DFT results

crystal; symmetry; system; method; result
orthorhombic magnesium copper arsenide (MgCuAs); Pnma; (210) facet; r²SCAN; valence band maximum below the vacuum level 4.4 eV
orthorhombic magnesium zinc hafnium oxide (MgZnHfO₄); Imma; evaluated at temperature T = 600 K; r²SCAN; "lattice thermal conductivity (κ_l) along [100] 5.0 W m-1 K-1; lattice thermal conductivity κ_l in the b direction 6.9 W m-1 K-1; κ_lat (c axis) 4.4 W m-1 K-1"